{"formula": "YZn3", "sg": "Cmcm", "xc": "r²SCAN", "free-carrier plasma frequency [eV]": 4.30, "root-mean-square Fermi velocity [×10⁵ m/s]": 5.23, "bulk resistivity × electron mean free path [×10⁻¹⁶ Ω m²]": 14.6, "lowest free-carrier plasma energy [eV]": 3.88, "max. plasma freq. [eV]": 4.53, "product of bulk resistivity and mean free path (ρ0λ) along the optimal axis [×10⁻¹⁶ Ω m²]": 13.4}
{"formula": "Nb2PtSn", "sg": "P4/mmm", "xc": "r²SCAN", "density of states at the Fermi energy [per eV per atom]": 0.67}
{"formula": "CoCd4Po5", "sg": "I-4", "xc": "r²SCAN+rVV10", "remark": "Two compounds that might be among its lowest competing phases, Co7Po10 (structure by analogy, space group P-1, with 34 atoms in its primitive cell) and Co19Po34 (structure by analogy, space group P-1, with 53 atoms in its primitive cell), went uncalculated, so the energy above the hull may be too low", "energy above the convex hull [meV atom⁻¹]": 81}
{"formula": "Hg2ReO5(OH)", "sg": "Cm", "xc": "r²SCAN", "electronic band gap at the r2SCAN level without SOC [eV]": 2.75}